DFT results

Ni6Zn5Al (P2/m) by DFT-r2SCAN => real part of the dielectric function at 633 nm -8.8, absorptive part ε2 of the complex permittivity for 633 nm light 14
Hf2MoGa (P4/mmm) by DFT-r2SCAN => real part of the dielectric function at 633 nm 12, absorptive part ε2 of the complex permittivity for 633 nm light 24
MgRh3Zn4 (P4/mmm) by DFT-r2SCAN => real part of the dielectric function at 633 nm -5.3, absorptive part ε2 of the complex permittivity for 633 nm light 20
Zr2TiInO (#123) by DFT-r2SCAN => real part of the dielectric function at 633 nm -0.03, absorptive part ε2 of the complex permittivity for 633 nm light 26
Sr3PtGa3Ge2 (#189) by DFT-r2SCAN => real part of the dielectric function at 633 nm -2.0, absorptive part ε2 of the complex permittivity for 633 nm light 26
FePt2Au (#166) by DFT-r2SCAN => real part of the dielectric function at 633 nm -13, absorptive part ε2 of the complex permittivity for 633 nm light 20
NaTa3N5 (#63) by DFT-r2SCAN => real part of the dielectric function at 633 nm 4.5, absorptive part ε2 of the complex permittivity for 633 nm light 3.8
YIr6B5 (#12) by DFT-r2SCAN => real part of the dielectric function at 633 nm 9.6, absorptive part ε2 of the complex permittivity for 633 nm light 20
TaMoIr2 (#123) by DFT-r2SCAN => real part of the dielectric function at 633 nm 7.3, absorptive part ε2 of the complex permittivity for 633 nm light 25
HfTiIr2 (#63) by DFT-r2SCAN => real part of the dielectric function at 633 nm 4.0, absorptive part ε2 of the complex permittivity for 633 nm light 23
Sr2Pt4Sn3Si (#115) by DFT-r2SCAN => real part of the dielectric function at 633 nm -10, absorptive part ε2 of the complex permittivity for 633 nm light 13
TmTl (#221) by DFT-r2SCAN => real part of the dielectric function at 633 nm -5.1, absorptive part ε2 of the complex permittivity for 633 nm light 25
CuAu5Bi4 (#79) by DFT-r2SCAN => real part of the dielectric function at 633 nm -19, absorptive part ε2 of the complex permittivity for 633 nm light 21
La5Ni2Te (#140) by DFT-r2SCAN => real part of the dielectric function at 633 nm -1.2, absorptive part ε2 of the complex permittivity for 633 nm light 15
ScNb2Ga4 (#139) by DFT-r2SCAN => real part of the dielectric function at 633 nm 4.4, absorptive part ε2 of the complex permittivity for 633 nm light 14
Sc5ZrNi6 (#65) by DFT-r2SCAN => real part of the dielectric function at 633 nm 0.42, absorptive part ε2 of the complex permittivity for 633 nm light 8.2
Ti6PdC4 (#63) by DFT-r2SCAN => real part of the dielectric function at 633 nm 4.9, absorptive part ε2 of the complex permittivity for 633 nm light 15
PrIrGe (#62) by DFT-r2SCAN => real part of the dielectric function at 633 nm 6.3, absorptive part ε2 of the complex permittivity for 633 nm light 15
Pt3Ge2 (#63) by DFT-r2SCAN => real part of the dielectric function at 633 nm -3.0, absorptive part ε2 of the complex permittivity for 633 nm light 20
Er6Ni2Ga (#71) by DFT-r2SCAN => real part of the dielectric function at 633 nm -3.7, absorptive part ε2 of the complex permittivity for 633 nm light 21
Ba2In3Ga (#8) by DFT-r2SCAN => real part of the dielectric function at 633 nm 3.5, absorptive part ε2 of the complex permittivity for 633 nm light 31
Cu2SeS (#115) by DFT-r2SCAN => real part of the dielectric function at 633 nm -5.9, absorptive part ε2 of the complex permittivity for 633 nm light 1.1
Pt2RhSi (#12) by DFT-r2SCAN => real part of the dielectric function at 633 nm 2.7, absorptive part ε2 of the complex permittivity for 633 nm light 28
MgRh3Ga2 (#164) by DFT-r2SCAN => real part of the dielectric function at 633 nm 0.83, absorptive part ε2 of the complex permittivity for 633 nm light 17